DFT results

Compound	Space group	System	Theory	Remark	Theoretical band gap [eV]	experimental value
SrAg0.25Cu0.75As	P63/mmc	random alloy	DFT-HSE06	-	0.67	-
BaPd2P3	P2_1/c	-	DFT-HSE06	-	0.28	-
CeP5	P21/m	-	DFT-HSE06	-	0.40	-
InF3	R-3c	under biaxial strain of -3% in the (0001) plane	DFT-r2SCAN	-	5.03	unstrained InF3 (R-3c): band gap = 8.2 eV
NaGaSi3O8	P-1	-	DFT-HSE06	-	6.48	-
C12H12CrO6	R3	-	DFT-HSE06	-	4.40	-
C7H5NdO7S	P-1	-	r2SCAN+rVV10	4f levels left out	3.58	-
InFBrI	R3m	-	DD-PBE0	-	1.96	-